Calculations on C1 N3 Re1 Si2 (space group R3m, no. 160) with r²SCAN, of the electrons alone, at long wavelengths yield a birefringence Δn of 0.822 and a refractive index of 2.700.